First-principles data

* Hf3SnB (Cmcm): DFT-r2SCAN elastic modulus c$_{11}$ 226 GPa, elastic modulus c$_{12}$ 93.3 GPa, elastic modulus c$_{13}$ 80.9 GPa, elastic modulus c$_{22}$ 180 GPa, elastic modulus c$_{23}$ 78.3 GPa, elastic modulus c$_{33}$ 289 GPa
* glassy Hf$_{0.87}$Si$_{0.13}$O$_{1.195}$N$_{0.537}$: r2SCAN+rVV10 (remark: a learned potential made the glass) average Z*(Hf) 4.90 e, average Z*(N) -3.08 e, average Z*(O) -2.57 e, average Z*(Si) 3.51 e